First-principles data

| Compound | Symmetry | Method | Result |
|---|---|---|---|
| quartz (silica) | No. 152 | SevenNet-l3i5 (machine-learned potential) | volume of the conventional unit cell (Z = 3) 120.8 Å³ |
| KRbH2I4 | No. 79 | DFT-r2SCAN | volume of the conventional unit cell (48 atoms) 1755 Å³ |